DFT results

DFT (r2SCAN) predicts that Sc$_4$Ir$_3$Ag [P4/mmm] has a heat of formation of -0.93 eV atom⁻¹.